Calculated properties

6H-perovskite Ir2NiBa3O9; HSE06; hole effective mass along the heaviest direction: 12 mₑ; valence-band density-of-states effective mass: 5.5 mₑ; valence-band effective DOS at 300 K: 3.2e+20 per cm³
SnZnCu2Te3Se [Cm, no. 8]; HSE06 with spin–orbit coupling; hole effective mass along the heaviest direction: 0.93 mₑ; valence-band density-of-states effective mass: 0.39 mₑ; valence-band effective DOS at 300 K: 6e+18 per cm³